Computed values

| crystal | space group | case | functional | relative total energy (P21/m phase taken as zero) [meV/atom] |
|---|---|---|---|---|
| CaSnS2 | #129 | starting structure Pmn2_1 | GGA-PBEsol | 0.00 |